Simulation summary

Crystal; Symmetry; Case; Theory; Remark; Result
A15 triniobium aluminide; -; -; r²SCAN-L; -; average DOS within approximately ±0.4 eV of the Fermi level 1.291 states/eV per atom
zirconium germanate (ZrGeO4); No. 141; -; GW (G0W0@r²SCAN); -; "calculated minimum direct band gap 6.89 eV; VBM quasiparticle weight Z 0.77; Z factor at the conduction band edge 0.83; calculated band gap with SOC 6.90 eV; calculated lowest direct bandgap including spin-orbit interaction 6.90 eV"
Ba6PS4; Cmcm; -; r²SCAN+rVV10; metallic, and in good metals electrons carry most of the heat; "Pugh's ductility index (B/G) 1.87; P-wave velocity V_P 3.84 km s⁻¹; shear wave velocity 2.15 km s⁻¹; average sound velocity 2.39 km s⁻¹; Debye temperature θ_D 218 K; theoretical minimum κ_L 0.43 W/(m K)"
In2TeS2; I41md; -; r²SCAN+rVV10 shifted to the HSE06 gap; -; "long-wavelength refractive index 2.42; electronic contribution to the dielectric constant 5.87; refractive index at 589 nm 2.62; long-wavelength birefringence 0.066; optical birefringence at 589 nm 0.057; lowest photon energy with direct absorption coefficient α_dir ≥ 1 μm⁻¹ 2.55 eV"
C4H4O4; Pc; -; r²SCAN+rVV10; -; "vibrational Helmholtz energy A_vib at 50 K 190 meV per atom; vibrational Helmholtz energy A_vib at 100 K 188 meV per atom; vibrational Helmholtz energy A_vib at 200 K 182 meV per atom; vibrational Helmholtz energy A_vib at 298 K 171 meV per atom; vibrational Helmholtz energy A_vib at 600 K 119 meV per atom; vibrational Helmholtz energy A_vib at 1000 K 12 meV per atom"
Na5V3Cl12; No. 189; -; r²SCAN+U; -; "J_s 0.21 T; Fermi-level spin polarization 100 %"
diiron arsenide (Fe2As); No. 129; -; OFR2; -; ΔE_f -0.04 eV atom⁻¹
CaYPt; No. 62; -; DFT-r2SCAN; -; "imaginary part of the dielectric constant due to interband transitions at 0.5 eV 51; imaginary part of the dielectric constant due to interband transitions at 0.75 eV 31; imaginary part of the dielectric constant due to interband transitions at 1 eV 24; imaginary part of the dielectric constant due to interband transitions at 1.25 eV 24; imaginary part of the dielectric constant due to interband transitions at 1.5 eV 21; imaginary part of the dielectric constant due to interband transitions at 2 eV 12"
V2ReCo; P4/mmm; -; DFT-r2SCAN; -; "maximum atomic magnetic moment μ_max 1.57 μ_B; J_s 0.00 T; magnitude of the spin polarization at the Fermi level 0.00 %; energetic preference for ferromagnetism over the lowest-lying alternative ordering -4 meV per magnetic atom"
ZnSc2GeO6; No. 146; -; DFT-r2SCAN; -; "convex hull distance ΔE_hull 63 meV per atom; cohesive energy per atom 5.81 eV atom⁻¹; D_calc 4.99 g/cm^3"
WMo5; No. 65; -; DFT-r2SCAN; -; "reflectance (λ = 450 nm) 60 %; reflectance (λ = 550 nm) 58 %; reflectance (λ = 633 nm) 58 %; reflectance (λ = 650 nm) 58 %"
Sc2BiSbTe6; No. 1; -; DSH; -; "calculated largest energy gap near the Fermi level 1.146 eV; calculated HOMO-LUMO gap 1.146 eV"
Ba3GdFe2O9; No. 156; -; DFT-HSE06; -; "largest sphere-integrated Gd moment magnitude 6.83 μ_B; largest sphere-integrated Fe moment magnitude 3.86 μ_B; largest sphere-integrated O moment magnitude 0.12 μ_B"
Ca2CoRhO6; No. 2; -; DFT-HSE06; -; calculated minimum direct band gap 0.87 eV
Hf3TaRu2; No. 123; -; DFT-r2SCAN; -; "stiffness matrix element C11 342 GPa; stiffness matrix element C12 104 GPa; stiffness matrix element C13 119 GPa; stiffness matrix element C33 269 GPa; stiffness matrix element C44 92.5 GPa; stiffness matrix element C66 77.0 GPa"
CsSrAsCl6; No. 149; -; r²SCAN+rVV10; -; "electric field gradient (EFG) V_zz at chlorine nuclei 13.0 ×10²¹ V/m²; EFG asymmetry parameter η at the Cl site 0.22; magnitude of the Cl quadrupole coupling constant 25.7 MHz; highest ν_NQR(Cl) 13.0 MHz"
Tl3B3S10; No. 2; (101) surface plane, Tl termination above 2 Tl; DFT-r2SCAN; -; directionally averaged tensile surface stress 0.2 N/m
BaMg2Cu2; No. 139; -; DFT-PBEsol; -; "in-plane ρλ product 13.84 10⁻¹⁶ Ω m²; ρ × λ parallel to the c axis 12.65 10⁻¹⁶ Ω m²; Poisson's ratio ν_H in the Hill approximation 0.315; longitudinal sound speed in the polycrystalline material 3.786 km s⁻¹; transverse wave speed c_T in a polycrystalline solid 1.968 km s⁻¹; Debye temperature from elastic wave velocities 231.5 K"
Ca6PN2; C2/m; -; DFT-r2SCAN; -; density of states at the Fermi level 0.038 per eV per atom
EuSO4; Pnma; -; DFT-r2SCAN; -; magnetic moment at the Eu site 6.80 μ_B
DyY3N4; Pm-3m; -; r²SCAN shifted to the HSE06 gap; 4f levels left out; "long-wavelength refractive index 2.94; electronic contribution to the dielectric constant 8.65; refractive index at 589 nm 2.99; lowest photon energy with direct absorption coefficient α_dir ≥ 1 μm⁻¹ 1.39 eV; calculated blueshift of the absorption onset from the bandgap 0.36 eV; lowest photon energy with direct absorption coefficient α_dir ≥ 10 μm⁻¹ 1.55 eV"
Gd2AgZn; No. 123; -; SevenNet-0 (machine-learned potential); -; volume 24.2 Å³ per atom
BaCaLaSbO6; P-1; -; DFT-r2SCAN; -; low-frequency dielectric constant 23.6
AcSb3S6; P21/m; -; r²SCAN+rVV10; -; "minimum Sb–S interatomic distance 2.45 Å; minimum Ac–S interatomic distance 3.00 Å"
Ti3Ru4Ni2Al3; P-3m1; P-3m1 order with 33% unlike pairs; PET-OMat-S (machine-learned potential); -; ΔE_f -0.74 eV atom⁻¹
Ti5Ta; No. 189; (10-10) surface plane, 17.4 Å thin film; DFT-PBEsol; -; average DOS within approximately ±0.2 eV of the Fermi level 1.438 states/eV per atom
Hf2RhIrGe2; No. 26; -; DFT-r2SCAN; -; "plasma frequency ω_p 2.89 eV; rms Fermi velocity ⟨v_F²⟩^(1/2) 2.92 ×10⁵ m/s; figure of merit ρ_0λ 17.9 ×10⁻¹⁶ Ω m²; minimum unscreened plasma frequency 2.61 eV; max. plasma freq. 3.27 eV; ρ × λ (best axis) 14.9 ×10⁻¹⁶ Ω m²"
AgNbSe2; P63/mmc; -; DFT-r2SCAN; -; density of states at the Fermi level 0.15 per eV per atom
NbVMo; No. 107; -; DFT-r2SCAN; -; "hyperbolic bandwidth 0.00 eV; interband ε_2 averaged over 800–2500 nm 50"
CaIr4In2Ge4; No. 121; -; DFT-r2SCAN; -; splitting of the top two valence bands 0.44 eV
Tl4VF7; No. 12; -; r²SCAN+U; -; "electric field gradient (EFG) V_zz at vanadium nuclei -7.69 ×10²¹ V/m²; EFG asymmetry parameter η at the V site 0.37; magnitude of the V quadrupole coupling constant 9.67 MHz; highest ν_NQR(V) 2.04 MHz"
omeiite (OsAs2); Pnnm; -; DFT-r2SCAN; -; "average self-force constant of Os 315 N/m; average self-force constant of As 233 N/m"